Calculated properties

RhCo2Pt2Al5 (P4/mmm) was studied in HSE06 hybrid DFT (remark: doubtful), where its unit cell volume equals 132.0 Å³ and its number of formula units Z equals 1.

Pt3Cu (P4/mmm) was studied in r2SCAN meta-GGA, where its volume of the conventional unit cell equals 57.56 Å³ and its number of atoms in the cell equals 4.

AlSF (Amm2) was studied in SevenNet-l3i5+D3(BJ) (machine-learned potential), where its cell volume equals 104.7 Å³ and its number of atoms in the cell equals 6.

Within r2SCAN meta-GGA, In2O(PO4) (P-1) is found to have a cell volume of 200.6 Å³ and a number of formula units Z of 2.

Within SevenNet-0 (machine-learned potential), InNbO4 (P2/c) is found to have a volume of the unit cell of 151.6 Å³ and a number of atoms in the cell of 12.

Within DFT (PBEsol), SrAl2Bi2 (P63/mmc) is found to have a unit cell volume (10 atoms) of 315.7 Å³.

Within r2SCAN meta-GGA, PrCu2In (Fm-3m) is found to have a unit cell volume of 311.4 Å³ and a number of atoms in the cell of 16.

Sn3PtTe8 (P-3m1) was studied in DFT (PBEsol), where its volume of the conventional unit cell equals 341.4 Å³ and its number of atoms in the cell equals 12.

Within r2SCAN meta-GGA, Ti2NbC (C2/m) is found to have a cell volume V (Z = 2) of 114.3 Å³.

Within r2SCAN meta-GGA, RbCuZrS3 (Pnma) is found to have a unit cell volume (24 atoms) of 566.9 Å³.

Within rev-vdW-DF2, β-tin selenide (Cmcm) is found to have a conventional cell volume (Z = 4) of 214.3 Å³.

NbWMo2 (Fm-3m) was studied in DFT-LDA, where its cell volume equals 248.2 Å³ and its number of formula units Z equals 4.